At the HSE06 level, a vacant yttrium site in CuGeS7Y3 (space group P6_3) shows a (−2/−3) triple acceptor level above the valence band of 1.19 eV and a (−2/−3) triple acceptor level below the conduction band of 1.67 eV.